Q: What does hybrid DFT (HSE06) give for Ta_Hf-Mg_Hf in baddeleyite-type hafnium oxide (remark: the host may rearrange around Mg_Hf–Ta_Hf(+1); the host may rearrange around Mg_Hf(+2))?
A: The binding energy (positive if they attract) (Fermi level at the host's own trapped hole's level) is -0.36 eV.

Q: What does hybrid DFT (HSE06) give for C_i-Si_C in 4H-silicon carbide (remark: Si_C–C_i(+4) has rearranged away from the named sites; Si_C–C_i(+4) may not be converged)?
A: The binding energy (positive if they attract) (Fermi level at the valence band's top) is 5.28 eV.

Task: estimate the DFT (r2SCAN) result for V_Zr-Hf_Zr in m-zirconia (remark: the host may rearrange around Hf_Zr–v_Zr(-1); Hf_Zr–v_Zr can rearrange into a lower defect; the host may rearrange around v_Zr(-1); v_Zr can rearrange into a lower defect).
Answer: binding energy (positive if they attract) (Hf_Zr(0) + v_Zr(-1) → Hf_Zr–v_Zr(-1)) 0.03 eV

Task: estimate the DFT (r2SCAN) result for Al on Si's site next to Sb on Si's site in diamond cubic Si [Fd-3m].
Answer: binding energy (positive if they attract) (Al_Si(-1) + Sb_Si(+1) → Al_Si–Sb_Si(0)) 0.63 eV

Q: What does PBE0 give for Al_Si-Al_Si in α-quartz silica?
A: The binding energy (positive if they attract) (Al_Si(-1) + Al_Si(0) → Al_Si–Al_Si(-1)) is 0.71 eV and the binding energy (positive if they attract) (Al_Si(-1) + Al_Si(-1) → Al_Si–Al_Si(-2)) is -1.37 eV.

Task: estimate the hybrid DFT (HSE06) result for Zn_In-Zn_In in bixbyite indium oxide.
Answer: binding energy (positive if they attract) (Fermi level at mid-gap) 0.46 eV, binding energy (positive if they attract) (Fermi level at the conduction band's bottom) -0.34 eV and binding energy (positive if they attract) (between neutral defects) 1.45 eV

Q: What does PBE0 give for B on Al's site next to B on Al's site in wurtzite AlN [P63mc]?
A: The binding energy (positive if they attract) (B_Al(0) + B_Al(+1) → B_Al–B_Al(+1)) is 0.68 eV and the binding energy (positive if they attract) (B_Al(0) + B_Al(0) → B_Al–B_Al(0)) is -0.11 eV.

Task: estimate the hybrid DFT (HSE06) result for Si_Hf-Sc_Hf in ordered Hf0.5Zr0.5O2 [#7] (an ordered alloy) (remark: some electrons of Sc_Hf–Si_Hf(-3) may be the host's own; some electrons of Si_Hf(-2) may be the host's own).
Answer: binding energy (positive if they attract) (Fermi level at the conduction band's bottom) -0.15 eV

Q: What does PBE0 give for In_Ga-Al_Ga in β-gallium oxide?
A: The binding energy (positive if they attract) (Al_Ga(0) + In_Ga(0) → Al_Ga–In_Ga(0)) is 0.03 eV.

Q: What does DFT (r2SCAN) give for V_N-Ge_Ga in alpha-gallium nitride?
A: The binding energy (positive if they attract) (Ge_Ga(+1) + v_N(+1) → Ge_Ga–v_N(+2)) is -0.50 eV, the binding energy (positive if they attract) (Ge_Ga(+1) + v_N(0) → Ge_Ga–v_N(+1)) is 0.38 eV and the binding energy (positive if they attract) (Ge_Ga(+1) + v_N(-1) → Ge_Ga–v_N(0)) is 1.08 eV.